With r2SCAN+rVV10, we obtain for the yttrium selenide Y₃Se (R-3m, rhombohedral) a V_zz(Se) of 3.33 ×10²¹ V/m² and an EFG asymmetry parameter η at the Se site of 0.00.
With DFT (r2SCAN), we obtain for intermetallic PdCu₂Au₉ (P4/mmm, tetragonal) a V_zz(Cu) of -0.05 ×10²¹ V/m², an EFG asymmetry parameter η at the Cu site of 0.00, an absolute value of the nuclear quadrupole coupling constant of copper of 0.259 MHz and a highest-frequency Cu NQR line of 0.130 MHz.
With r2SCAN+rVV10, we obtain for C₁₃H₂₃ClO (P2₁, monoclinic) a V_zz(O) of -17.5 ×10²¹ V/m², an EFG asymmetry parameter η at the O site of 0.88, an absolute value of the nuclear quadrupole coupling constant of oxygen of 10.8 MHz, a highest-frequency O NQR line of 2.91 MHz, a V_zz(Cl) of 31.4 ×10²¹ V/m² and an EFG asymmetry parameter η at the Cl site of 0.03.
Calculations on CdSbS₂Br (C2/m, monoclinic) with DFT (r2SCAN) yield a V_zz(Sb) of -23.4 ×10²¹ V/m², an EFG asymmetry parameter η at the Sb site of 0.09, an absolute value of the nuclear quadrupole coupling constant of antimony of 308 MHz, a highest-frequency Sb NQR line of 92.2 MHz, a V_zz(Br) of -15.8 ×10²¹ V/m² and an EFG asymmetry parameter η at the Br site of 0.08.
With DFT (r2SCAN), we obtain for Y3MgCo (P-1) a V_zz(Mg) of 0.47 ×10²¹ V/m², an EFG asymmetry parameter η at the Mg site of 0.71, an absolute value of the nuclear quadrupole coupling constant of magnesium of 2.26 MHz, a highest-frequency Mg NQR line of 0.628 MHz, a V_zz(Co) of -1.72 ×10²¹ V/m² and an EFG asymmetry parameter η at the Co site of 0.56.
With DFT (r2SCAN), we obtain for intermetallic Mg₃AuZn₂ (P4/mmm, tetragonal) a V_zz(Zn) of -0.49 ×10²¹ V/m², an EFG asymmetry parameter η at the Zn site of 0.00, an absolute value of the nuclear quadrupole coupling constant of zinc of 1.44 MHz and a highest-frequency Zn NQR line of 0.433 MHz.
Calculations on CuGa₂Se₃Br (Cm, monoclinic) with r2SCAN+rVV10 yield a V_zz(Cu) of 2.49 ×10²¹ V/m², an EFG asymmetry parameter η at the Cu site of 0.65, an absolute value of the nuclear quadrupole coupling constant of copper of 13.3 MHz, a highest-frequency Cu NQR line of 7.09 MHz, a V_zz(Br) of 34.9 ×10²¹ V/m² and an EFG asymmetry parameter η at the Br site of 0.64.
With r2SCAN+U, we obtain for SrGe₂VO₇ (C2, monoclinic) a V_zz(Sr) of -9.40 ×10²¹ V/m², an EFG asymmetry parameter η at the Sr site of 0.71, an absolute value of the nuclear quadrupole coupling constant of strontium of 69.3 MHz, a highest-frequency Sr NQR line of 11.1 MHz, a V_zz(Ge) of -9.63 ×10²¹ V/m² and an EFG asymmetry parameter η at the Ge site of 0.40.
Calculations on intermetallic LaNi₂Al (Pmma, orthorhombic) with DFT (r2SCAN) yield a V_zz(La) of -2.85 ×10²¹ V/m², an EFG asymmetry parameter η at the La site of 0.69, an absolute value of the nuclear quadrupole coupling constant of lanthanum of 14.2 MHz, a highest-frequency La NQR line of 2.89 MHz, a V_zz(Al) of 1.61 ×10²¹ V/m² and an EFG asymmetry parameter η at the Al site of 0.46.
Calculations on the terbium silver telluride TbAgTe₂ (P-42₁m, tetragonal) with r2SCAN+rVV10 yield a V_zz(Ag) of 4.31 ×10²¹ V/m², an EFG asymmetry parameter η at the Ag site of 0.00, a V_zz(Te) of 13.3 ×10²¹ V/m² and an EFG asymmetry parameter η at the Te site of 0.88.
With DFT (r2SCAN), we obtain for intermetallic Pd₁₃Al₂ (P-1, triclinic) a V_zz(Al) of -0.65 ×10²¹ V/m², an EFG asymmetry parameter η at the Al site of 0.47, an absolute value of the nuclear quadrupole coupling constant of aluminum of 2.31 MHz and a highest-frequency Al NQR line of 0.666 MHz.
Calculations on CsScInTe3 (P21/m) with r2SCAN+rVV10 yield a V_zz(Cs) of 5.77 ×10²¹ V/m², an EFG asymmetry parameter η at the Cs site of 0.76, an absolute value of the nuclear quadrupole coupling constant of cesium of 0.478 MHz, a highest-frequency Cs NQR line of 0.096 MHz, a V_zz(Sc) of -1.11 ×10²¹ V/m² and an EFG asymmetry parameter η at the Sc site of 0.32.
Calculations on intermetallic Y₂ZrCo₂ (P4/mbm, tetragonal) with DFT (r2SCAN) yield a V_zz(Y) of -5.86 ×10²¹ V/m², an EFG asymmetry parameter η at the Y site of 0.68, a V_zz(Zr) of 7.26 ×10²¹ V/m², an EFG asymmetry parameter η at the Zr site of 0.00, an absolute value of the nuclear quadrupole coupling constant of zirconium of 30.9 MHz and a highest-frequency Zr NQR line of 9.27 MHz.
Calculations on intermetallic Sc₆Co₅Ga (Immm, orthorhombic) with DFT (r2SCAN) yield a V_zz(Ga) of 0.78 ×10²¹ V/m², an EFG asymmetry parameter η at the Ga site of 0.74, an absolute value of the nuclear quadrupole coupling constant of gallium of 3.21 MHz and a highest-frequency Ga NQR line of 1.75 MHz.
With DFT (r2SCAN), we obtain for intermetallic MnAu₃Zn₄ (C2/m, monoclinic) a V_zz(Mn) of 1.04 ×10²¹ V/m², an absolute value of the nuclear quadrupole coupling constant of manganese of 8.28 MHz and a highest-frequency Mn NQR line of 2.48 MHz.
Calculations on the barium uranium oxide BaU₄O₁₀ (I4/mmm, tetragonal) with r2SCAN+U yield a V_zz(Ba) of -24.2 ×10²¹ V/m², an EFG asymmetry parameter η at the Ba site of 0.01, an absolute value of the nuclear quadrupole coupling constant of barium of 138 MHz and a highest-frequency Ba NQR line of 68.9 MHz.
With r2SCAN+rVV10, we obtain for Sr₃NI₃ (C2/m, monoclinic) a V_zz(N) of 1.72 ×10²¹ V/m², an EFG asymmetry parameter η at the N site of 0.20, an absolute value of the nuclear quadrupole coupling constant of nitrogen of 0.850 MHz and a highest-frequency N NQR line of 0.679 MHz.
With r2SCAN+rVV10, we obtain for the francium rubidium silver telluride FrRbAg₂Te₂ (P-3m1, trigonal) a V_zz(Ag) of 17.6 ×10²¹ V/m², an EFG asymmetry parameter η at the Ag site of 0.00, a V_zz(Te) of -22.5 ×10²¹ V/m² and an EFG asymmetry parameter η at the Te site of 0.00.
Calculations on intermetallic Zn₄Ga₅Al₂ (Immm, orthorhombic) with DFT (r2SCAN) yield a V_zz(Al) of -0.24 ×10²¹ V/m², an EFG asymmetry parameter η at the Al site of 0.96, an absolute value of the nuclear quadrupole coupling constant of aluminum of 0.836 MHz and a highest-frequency Al NQR line of 0.223 MHz.
Calculations on the thallium yttrium zinc selenide TlYZnSe₃ (Cmcm, orthorhombic) with r2SCAN+rVV10 yield a V_zz(Tl) of 2.71 ×10²¹ V/m², an EFG asymmetry parameter η at the Tl site of 0.67, a V_zz(Y) of 3.13 ×10²¹ V/m², an EFG asymmetry parameter η at the Y site of 0.09, a V_zz(Zn) of -3.47 ×10²¹ V/m² and an EFG asymmetry parameter η at the Zn site of 0.27.
With r2SCAN+rVV10, we obtain for the sodium lithium thallium bromide NaLiTlBr₃ (P2₁/m, monoclinic) a V_zz(Na) of -0.128 ×10²¹ V/m², an EFG asymmetry parameter η at the Na site of 0.93, an absolute value of the nuclear quadrupole coupling constant of sodium of 0.321 MHz, a highest-frequency Na NQR line of 0.182 MHz, a V_zz(Li) of 0.036 ×10²¹ V/m² and an EFG asymmetry parameter η at the Li site of 0.25.
With DFT (r2SCAN), we obtain for the thallium barium cadmium fluoride Tl₂BaCdF₆ (P2₁/c, monoclinic) a V_zz(Tl) of 3.63 ×10²¹ V/m², an EFG asymmetry parameter η at the Tl site of 0.86, a V_zz(Ba) of -14.8 ×10²¹ V/m², an EFG asymmetry parameter η at the Ba site of 0.28, an absolute value of the nuclear quadrupole coupling constant of barium of 84.6 MHz and a highest-frequency Ba NQR line of 42.8 MHz.
Calculations on Y2Ru5InSi2 (P4/mbm) with DFT (r2SCAN) yield a V_zz(Si) of 0.89 ×10²¹ V/m² and an EFG asymmetry parameter η at the Si site of 0.70.
With r2SCAN+rVV10, we obtain for the barium gallium aluminum telluride Ba₂GaAlTe₅ (Cmc2₁, orthorhombic) a V_zz(Ga) of 2.91 ×10²¹ V/m², an EFG asymmetry parameter η at the Ga site of 0.64, an absolute value of the nuclear quadrupole coupling constant of gallium of 12.1 MHz, a highest-frequency Ga NQR line of 6.42 MHz, a V_zz(Al) of 0.72 ×10²¹ V/m² and an EFG asymmetry parameter η at the Al site of 0.98.
Calculations on the praseodymium osmium boride PrOs₄B₄ (P4₂/n, tetragonal) with DFT (r2SCAN) yield a V_zz(B) of 1.45 ×10²¹ V/m², an absolute value of the nuclear quadrupole coupling constant of boron of 1.43 MHz and a highest-frequency B NQR line of 0.732 MHz.
With DFT (r2SCAN), we obtain for the titanium vanadium zinc carbide Ti₂VZnC (P4/mmm, tetragonal) a V_zz(Ti) of -11.8 ×10²¹ V/m², an EFG asymmetry parameter η at the Ti site of 0.10, an absolute value of the nuclear quadrupole coupling constant of titanium of 70.6 MHz, a highest-frequency Ti NQR line of 15.1 MHz, a V_zz(V) of -13.0 ×10²¹ V/m² and an EFG asymmetry parameter η at the V site of 0.11.
With DFT (r2SCAN), we obtain for ScIrGa4 (Cmcm) a V_zz(Sc) of 3.26 ×10²¹ V/m², an EFG asymmetry parameter η at the Sc site of 0.49, an absolute value of the nuclear quadrupole coupling constant of scandium of 17.3 MHz and a highest-frequency Sc NQR line of 3.62 MHz.
Calculations on the barium palladium zinc germanide Ba₂Pd₆ZnGe (C2/m, monoclinic) with DFT (r2SCAN) yield a V_zz(Ba) of 1.85 ×10²¹ V/m², an EFG asymmetry parameter η at the Ba site of 0.88, an absolute value of the nuclear quadrupole coupling constant of barium of 10.5 MHz, a highest-frequency Ba NQR line of 5.91 MHz, a V_zz(Zn) of -10.6 ×10²¹ V/m² and an EFG asymmetry parameter η at the Zn site of 0.23.
Calculations on intermetallic Ba₂Ir₃ZnSn₄ (P-4m2, tetragonal) with DFT (r2SCAN) yield a V_zz(Ba) of 4.80 ×10²¹ V/m², an EFG asymmetry parameter η at the Ba site of 0.60, an absolute value of the nuclear quadrupole coupling constant of barium of 27.4 MHz and a highest-frequency Ba NQR line of 14.5 MHz.
With DFT (r2SCAN), we obtain for La2RuZn2 (C2/m) a V_zz(Ru) of -13.1 ×10²¹ V/m², an EFG asymmetry parameter η at the Ru site of 0.44, an absolute value of the nuclear quadrupole coupling constant of ruthenium of 146 MHz and a highest-frequency Ru NQR line of 42.2 MHz.
With DFT (r2SCAN), we obtain for InRu2O6 (P-3m1) a V_zz(Ru) of 7.91 ×10²¹ V/m², an EFG asymmetry parameter η at the Ru site of 0.54, an absolute value of the nuclear quadrupole coupling constant of ruthenium of 88.0 MHz and a highest-frequency Ru NQR line of 25.1 MHz.
Calculations on intermetallic YCuBi₂ (P4/nmm, tetragonal) with r2SCAN+rVV10 yield a V_zz(Y) of -1.43 ×10²¹ V/m² and an EFG asymmetry parameter η at the Y site of 0.00.